HSE06 predicts that TiPt2O6 (P42/mnm) has a unit cell volume (Z = 2) of 190.6 Å³.
SevenNet-l3i5 (machine-learned potential) gives ReWNb2Zr2 (C2/m) a unit cell volume of 231.8 Å³ and a number of atoms in the cell of 12.
r²SCAN predicts that CaPb2O5 (P-1) has a unit cell volume (Z = 2) of 237.1 Å³.
MACE-MPA-0 (machine-learned potential) gives TaSiGe (F222) a unit cell volume of 368.4 Å³ and a number of atoms in the cell of 24.
MACE-MPA-0 (machine-learned potential) gives Al4ZrBaSi4 (P2/m) a unit cell volume (Z = 1) of 208.8 Å³.
r2SCAN+rVV10 gives Y4ZnGa3 (Imm2) a unit cell volume (Z = 2) of 377.9 Å³.
mBEEF predicts that Zn2Hg2S3Te (P3m1) has a unit cell volume of 200.3 Å³ and a number of formula units Z of 1.
GGA-PBE gives pyrite-type OsSe2 a unit cell volume (Z = 4) of 217.0 Å³ and a volume per atom of 18.08 Å³.